Computed values

trigonal Mg3Cd3S4Se2 [No. 156]; r2SCAN; volume of the unit cell: 302.0 Å³; number of atoms in the cell: 12
tetragonal Ga3AsSb2 [No. 119]; MACE-MPA-0 (machine-learned potential); unit cell volume: 333.0 Å³; number of formula units Z: 2